| formula | space group | case | theory | remark | result |
|---|---|---|---|---|---|
| amorphous GeSbTeS (atomic ratio Ge:Sb:Te:S = 5:31:41:23) | - | - | r²SCAN+rVV10 | a learned potential made the glass | dens. 5.197 g/cm^3; E 22.458 GPa; average number of nearest neighbors per atom 2.593; mean bond length 2.711 Å; formation energy per atom (E_form) -0.071 eV per atom |
| TiFe | Pm-3m | (100) surface, ending in half a plane of Fe over Ti | DFT (r2SCAN) | - | γ_surf 3.25 J m⁻² |
| pyrite-type NiS2 | Pa-3 | - | hybrid DFT (HSE06) | - | elastic stiffness coefficient c33 178 GPa; elastic stiffness coefficient c44 66.2 GPa; elastic stiffness coefficient c66 66.2 GPa |
| RhPd6Au | No. 123 | - | DFT (r2SCAN) | - | interband ε_2 averaged over 800–2500 nm 64 |